First-principles data

Crystal & Space group & Functional & Shear modulus [GPa] & Young's modulus [GPa] \\
\hline
La$_{4}$Pt$_{3}$ & R$\bar{3}$c, no. 167 & r²SCAN & 16 & 44 \\